Task: estimate the DFT-r2SCAN result for Tl2BiInS4 (C2/m).
Answer: unit-cell volume 413.6 Å³ and number of formula units Z 2

Q: What does DFT-PBEsol give for In2AlSb3 (P3m1)?
A: The unit-cell volume (Z = 1) is 196.3 Å³ and the volume per atom is 32.72 Å³.

Q: What does rev-vdW-DF2 give for AgCu2PTe4 (I-42m)?
A: The unit-cell volume (16 atoms) is 451.0 Å³ and the volume per atom is 28.19 Å³.

Q: What does rVV10 give for WTa3Se2Te6 (P3m1)?
A: The unit-cell volume is 318.4 Å³ and the number of atoms in the cell is 12.

Task: estimate the SCAN result for K3Li (Fm-3m).
Answer: unit-cell volume (16 atoms) 911.2 Å³

Q: What does DFT-r2SCAN give for GaAl3AsP3 (P3m1)?
A: The unit-cell volume is 168.6 Å³ and the number of formula units Z is 1.

Q: What does PET-MAD-S 1.6 (machine-learned potential) give for PdAsBr (P212121)?
A: The unit-cell volume (12 atoms) is 267.4 Å³ and the volume per atom is 22.29 Å³.

Q: What does DFT-r2SCAN give for TiV4C4 (I4/m)?
A: The unit-cell volume is 182.2 Å³ and the number of formula units Z is 2.

Q: What does DFT-r2SCAN give for Zr5Se4 (I4/m)?
A: The unit-cell volume is 400.1 Å³ and the number of formula units Z is 2.

Q: What does DFT-r2SCAN give for Sn3SiCGe3 (Amm2)?
A: The unit-cell volume is 381.1 Å³, the number of formula units Z is 2 and the volume per atom is 23.82 Å³.

Q: What does r2SCAN+U give for Zn2Co3O8 (P63mc)?
A: The unit-cell volume is 254.3 Å³ and the number of formula units Z is 2.

Task: estimate the DFT-PBEsol result for Ge5Si3C2 (Imm2).
Answer: unit-cell volume 338.5 Å³ and number of formula units Z 2

Q: What does DFT-PBEsol give for MnFeCo (I4mm) (remark: doubtful)?
A: The unit-cell volume is 61.19 Å³ and the number of atoms in the cell is 6.

Task: estimate the DFT-r2SCAN result for Zn6S5Se (P31m).
Answer: unit-cell volume 240.7 Å³ and number of atoms in the cell 12

Task: estimate the r2SCAN+rVV10 result for Hf2Zr3N4 (C2/m).
Answer: unit-cell volume 236.3 Å³ and number of formula units Z 2

Q: What does rev-vdW-DF2 give for ZrSn2S4Se2 (Cm)?
A: The unit-cell volume is 436.7 Å³ and the number of formula units Z is 2.

Q: What does HSE06+D3(BJ) give for ScSb3Se2Te4 (Pm)?
A: The unit-cell volume (10 atoms) is 283.0 Å³ and the volume per atom is 28.30 Å³.

Task: estimate the r2SCAN+rVV10 result for KBi2Cl8 (Cmmm).
Answer: unit-cell volume (22 atoms) 605.9 Å³

Q: What does DFT-PBEsol give for ZnAl2B6 (P63/mmc)?
A: The unit-cell volume (Z = 2) is 155.2 Å³.

Task: estimate the PET-MAD-S 1.6 (machine-learned potential) result for AuInSn (I4mm).
Answer: unit-cell volume (Z = 2) 137.9 Å³

Task: estimate the MS-B86bl result for Hf2Al (I4/mcm).
Answer: unit-cell volume 242.1 Å³ and number of formula units Z 4

Task: estimate the DFT-PBEsol result for La2TiRuO6 (P4/mmm).
Answer: unit-cell volume (Z = 1) 120.2 Å³ and volume per atom 12.02 Å³

Q: What does DFT-r2SCAN give for In2GeSiO7 (Cm)?
A: The unit-cell volume is 274.0 Å³ and the number of atoms in the cell is 22.

Task: estimate the DFT-r2SCAN result for MnGaAl2 (I4/mmm).
Answer: unit-cell volume 117.1 Å³ and number of atoms in the cell 8